Calculated properties

Hf2Mn4Al3C3 (space group No. 15) by r2SCAN => net magnetic moment μ 0.00 Bohr magnetons per atom
Ca(OH)2 (space group C2/c), electrons by HSE06 + spin-orbit coupling => S (300 K, doping 1e+18 cm⁻³) -400 μV K⁻¹, S (300 K, doping 1e+19 cm⁻³) -209 μV K⁻¹, S (300 K, doping 1e+20 cm⁻³) -67 μV K⁻¹